{"compound": "C₈H₁₃NO₃S", "space_group": "P2₁", "method": "r²SCAN+rVV10", "absolute value of the nuclear quadrupole coupling constant of sulfur [MHz]": 9.87, "position of the highest-frequency peak in the sulfur NQR spectrum [MHz]": 5.23}
{"compound": "Ru₂VSc", "space_group": "P4/mmm", "method": "r²SCAN", "absolute value of the nuclear quadrupole coupling constant of vanadium [MHz]": 1.04, "position of the highest-frequency peak in the vanadium NQR spectrum [MHz]": 0.223, "Vzz(Ru) [×10²¹ V/m²]": 1.86, "ηQ(Ru)": 0.00, "absolute value of the nuclear quadrupole coupling constant of ruthenium [MHz]": 20.7, "position of the highest-frequency peak in the ruthenium NQR spectrum [MHz]": 6.22}
{"compound": "NpCaCsCl₆", "space_group": "P3̄1c", "method": "r²SCAN+U", "absolute value of the nuclear quadrupole coupling constant of calcium [MHz]": 0.266, "position of the highest-frequency peak in the calcium NQR spectrum [MHz]": 0.057, "Vzz(Cl) [×10²¹ V/m²]": -2.58, "ηQ(Cl)": 0.69, "absolute value of the nuclear quadrupole coupling constant of chlorine [MHz]": 5.09, "position of the highest-frequency peak in the chlorine NQR spectrum [MHz]": 2.74}
{"compound": "TlPbCuAs2S5", "space_group": "P-1", "method": "r²SCAN", "absolute value of the nuclear quadrupole coupling constant of copper [MHz]": 39.3, "position of the highest-frequency peak in the copper NQR spectrum [MHz]": 19.9}
{"compound": "C₅H₆OS", "space_group": "P2₁2₁2₁", "method": "r²SCAN+rVV10", "absolute value of the nuclear quadrupole coupling constant of sulfur [MHz]": 27.6, "position of the highest-frequency peak in the sulfur NQR spectrum [MHz]": 14.4}
{"compound": "PtCo₂MnN", "space_group": "P4/mmm", "method": "r²SCAN", "absolute value of the nuclear quadrupole coupling constant of cobalt [MHz]": 17.7, "position of the highest-frequency peak in the cobalt NQR spectrum [MHz]": 3.61, "Vzz(N) [×10²¹ V/m²]": 0.00}
{"compound": "Bi₄InCa₂", "space_group": "I4/mmm", "method": "r²SCAN+rVV10", "absolute value of the nuclear quadrupole coupling constant of indium [MHz]": 76.2, "position of the highest-frequency peak in the indium NQR spectrum [MHz]": 12.7, "Vzz(Bi) [×10²¹ V/m²]": -66.9, "ηQ(Bi)": 0.77, "absolute value of the nuclear quadrupole coupling constant of bismuth [MHz]": 683, "position of the highest-frequency peak in the bismuth NQR spectrum [MHz]": 108}
{"compound": "ZrRb₂Cl₂F₄", "space_group": "C2/m", "method": "r²SCAN", "absolute value of the nuclear quadrupole coupling constant of zirconium [MHz]": 74.8, "position of the highest-frequency peak in the zirconium NQR spectrum [MHz]": 21.9, "Vzz(Cl) [×10²¹ V/m²]": 6.27, "ηQ(Cl)": 0.06, "absolute value of the nuclear quadrupole coupling constant of chlorine [MHz]": 12.4, "position of the highest-frequency peak in the chlorine NQR spectrum [MHz]": 6.20}
{"compound": "Cs2MgS2", "space_group": "Ibam", "method": "r²SCAN+rVV10", "absolute value of the nuclear quadrupole coupling constant of magnesium [MHz]": 4.20, "position of the highest-frequency peak in the magnesium NQR spectrum [MHz]": 1.26, "Vzz(S) [×10²¹ V/m²]": -1.62, "ηQ(S)": 0.34, "absolute value of the nuclear quadrupole coupling constant of sulfur [MHz]": 2.72, "position of the highest-frequency peak in the sulfur NQR spectrum [MHz]": 1.39}
{"compound": "Cu₂Ti₂GeSiAs₂", "space_group": "P4̄m2", "method": "r²SCAN", "absolute value of the nuclear quadrupole coupling constant of arsenic [MHz]": 80.0, "position of the highest-frequency peak in the arsenic NQR spectrum [MHz]": 40.0}
{"compound": "VCr₃AlS₈", "space_group": "R3m", "method": "r²SCAN", "absolute value of the nuclear quadrupole coupling constant of chromium [MHz]": 6.36, "position of the highest-frequency peak in the chromium NQR spectrum [MHz]": 3.66, "Vzz(V) [×10²¹ V/m²]": 5.41, "ηQ(V)": 0.49, "absolute value of the nuclear quadrupole coupling constant of vanadium [MHz]": 6.80, "position of the highest-frequency peak in the vanadium NQR spectrum [MHz]": 1.42}
{"compound": "Au₄PdSc", "space_group": "C2/m", "method": "r²SCAN", "absolute value of the nuclear quadrupole coupling constant of palladium [MHz]": 227, "position of the highest-frequency peak in the palladium NQR spectrum [MHz]": 67.9}
{"compound": "MnCaSrSe₃", "space_group": "Cmcm", "method": "r²SCAN+rVV10", "absolute value of the nuclear quadrupole coupling constant of calcium [MHz]": 0.836, "position of the highest-frequency peak in the calcium NQR spectrum [MHz]": 0.179, "Vzz(Mn) [×10²¹ V/m²]": -2.22, "ηQ(Mn)": 0.95, "absolute value of the nuclear quadrupole coupling constant of manganese [MHz]": 17.7, "position of the highest-frequency peak in the manganese NQR spectrum [MHz]": 4.73}
{"compound": "Pd₃MnBa₂Sb₄", "space_group": "P4̄m2", "method": "r²SCAN+rVV10", "absolute value of the nuclear quadrupole coupling constant of manganese [MHz]": 5.54, "position of the highest-frequency peak in the manganese NQR spectrum [MHz]": 1.66}
{"compound": "AuPdTiZr", "space_group": "P4mm", "method": "r²SCAN", "absolute value of the nuclear quadrupole coupling constant of titanium [MHz]": 9.07, "position of the highest-frequency peak in the titanium NQR spectrum [MHz]": 1.94, "Vzz(Pd) [×10²¹ V/m²]": -8.37, "ηQ(Pd)": 0.00, "absolute value of the nuclear quadrupole coupling constant of palladium [MHz]": 134, "position of the highest-frequency peak in the palladium NQR spectrum [MHz]": 40.1}
{"compound": "Ga₄ZnPt₃Sr₂", "space_group": "P4̄m2", "method": "r²SCAN", "absolute value of the nuclear quadrupole coupling constant of zinc [MHz]": 2.71, "position of the highest-frequency peak in the zinc NQR spectrum [MHz]": 0.813}
{"compound": "Nb₂InF₁₁", "space_group": "Ibam", "method": "r²SCAN", "absolute value of the nuclear quadrupole coupling constant of niobium [MHz]": 135, "position of the highest-frequency peak in the niobium NQR spectrum [MHz]": 21.6}
{"compound": "Ti(HPO3)2", "space_group": "P-3", "method": "r²SCAN+U+rVV10", "absolute value of the nuclear quadrupole coupling constant of oxygen [MHz]": 5.53, "position of the highest-frequency peak in the oxygen NQR spectrum [MHz]": 1.66}
{"compound": "ilmenite-type sodium manganese trichloride", "method": "r²SCAN+U", "absolute value of the nuclear quadrupole coupling constant of manganese [MHz]": 2.25, "position of the highest-frequency peak in the manganese NQR spectrum [MHz]": 0.676, "Vzz(Cl) [×10²¹ V/m²]": -5.89, "ηQ(Cl)": 0.40, "absolute value of the nuclear quadrupole coupling constant of chlorine [MHz]": 11.6, "position of the highest-frequency peak in the chlorine NQR spectrum [MHz]": 5.97}
{"compound": "AlTi₄N₂", "space_group": "Cmcm", "method": "r²SCAN", "absolute value of the nuclear quadrupole coupling constant of nitrogen [MHz]": 0.382, "position of the highest-frequency peak in the nitrogen NQR spectrum [MHz]": 0.325}
{"compound": "Ag2SnGeS4", "space_group": "Ama2", "method": "r²SCAN", "absolute value of the nuclear quadrupole coupling constant of germanium [MHz]": 14.8, "position of the highest-frequency peak in the germanium NQR spectrum [MHz]": 2.36}
{"compound": "CuSrSi", "space_group": "P6̄m2", "method": "r²SCAN", "absolute value of the nuclear quadrupole coupling constant of copper [MHz]": 18.2, "position of the highest-frequency peak in the copper NQR spectrum [MHz]": 9.08, "Vzz(Si) [×10²¹ V/m²]": -0.93, "ηQ(Si)": 0.00}
{"compound": "Li₃MnVP₂O₈F₂", "space_group": "P1̄", "method": "r²SCAN+U", "absolute value of the nuclear quadrupole coupling constant of vanadium [MHz]": 8.23, "position of the highest-frequency peak in the vanadium NQR spectrum [MHz]": 1.57, "Vzz(P) [×10²¹ V/m²]": -2.31, "ηQ(P)": 0.67, "Vzz(F) [×10²¹ V/m²]": 5.99, "ηQ(F)": 0.76}
{"compound": "Ca5Ni2Sb", "space_group": "I4/mcm", "method": "r²SCAN", "absolute value of the nuclear quadrupole coupling constant of antimony [MHz]": 61.2, "position of the highest-frequency peak in the antimony NQR spectrum [MHz]": 18.4}
{"compound": "InTiZrN", "space_group": "P3̄m1", "method": "r²SCAN", "absolute value of the nuclear quadrupole coupling constant of titanium [MHz]": 10.7, "position of the highest-frequency peak in the titanium NQR spectrum [MHz]": 2.30, "Vzz(In) [×10²¹ V/m²]": -24.1, "ηQ(In)": 0.00, "absolute value of the nuclear quadrupole coupling constant of indium [MHz]": 450, "position of the highest-frequency peak in the indium NQR spectrum [MHz]": 74.9}
{"compound": "LiBNH5", "space_group": "Pbca", "method": "r²SCAN+rVV10", "absolute value of the nuclear quadrupole coupling constant of boron [MHz]": 0.245, "position of the highest-frequency peak in the boron NQR spectrum [MHz]": 0.137, "Vzz(N) [×10²¹ V/m²]": -7.34, "ηQ(N)": 0.39, "absolute value of the nuclear quadrupole coupling constant of nitrogen [MHz]": 3.63, "position of the highest-frequency peak in the nitrogen NQR spectrum [MHz]": 3.07}
{"compound": "AlGaHgS₄", "space_group": "I4̄", "method": "r²SCAN", "absolute value of the nuclear quadrupole coupling constant of aluminum [MHz]": 1.54, "position of the highest-frequency peak in the aluminum NQR spectrum [MHz]": 0.461, "Vzz(S) [×10²¹ V/m²]": -8.66, "ηQ(S)": 0.35, "absolute value of the nuclear quadrupole coupling constant of sulfur [MHz]": 14.5, "position of the highest-frequency peak in the sulfur NQR spectrum [MHz]": 7.41}
{"compound": "beta-manganese monoboride", "method": "r²SCAN", "absolute value of the nuclear quadrupole coupling constant of boron [MHz]": 0.149, "position of the highest-frequency peak in the boron NQR spectrum [MHz]": 0.085}
{"compound": "TiK₂Cs₂O₄", "space_group": "I4̄2m", "method": "r²SCAN+rVV10", "absolute value of the nuclear quadrupole coupling constant of potassium [MHz]": 10.2, "position of the highest-frequency peak in the potassium NQR spectrum [MHz]": 5.10, "Vzz(Ti) [×10²¹ V/m²]": 0.165, "ηQ(Ti)": 0.00, "absolute value of the nuclear quadrupole coupling constant of titanium [MHz]": 0.987, "position of the highest-frequency peak in the titanium NQR spectrum [MHz]": 0.211}
{"compound": "RbMoO₆As", "space_group": "Fddd", "method": "r²SCAN", "absolute value of the nuclear quadrupole coupling constant of molybdenum [MHz]": 2.85, "position of the highest-frequency peak in the molybdenum NQR spectrum [MHz]": 0.806, "Vzz(As) [×10²¹ V/m²]": -8.02, "ηQ(As)": 0.99, "absolute value of the nuclear quadrupole coupling constant of arsenic [MHz]": 60.3, "position of the highest-frequency peak in the arsenic NQR spectrum [MHz]": 34.8}
{"compound": "Rb2KNaH4", "space_group": "Cmcm", "method": "r²SCAN", "absolute value of the nuclear quadrupole coupling constant of potassium [MHz]": 1.02, "position of the highest-frequency peak in the potassium NQR spectrum [MHz]": 0.514, "Vzz(Na) [×10²¹ V/m²]": -0.34, "ηQ(Na)": 0.56, "absolute value of the nuclear quadrupole coupling constant of sodium [MHz]": 0.856, "position of the highest-frequency peak in the sodium NQR spectrum [MHz]": 0.450}
{"compound": "InLa₂Sb", "space_group": "Cmcm", "method": "r²SCAN+rVV10", "absolute value of the nuclear quadrupole coupling constant of antimony [MHz]": 50.4, "position of the highest-frequency peak in the antimony NQR spectrum [MHz]": 15.1}